Calculated properties

tetragonal Al4AsP3 in P-4m2, tetragonal; PBEsol; mean long-wavelength refractive index 2.935
Al4PAs3 in I-42m; PBEsol; mean long-wavelength refractive index 3.037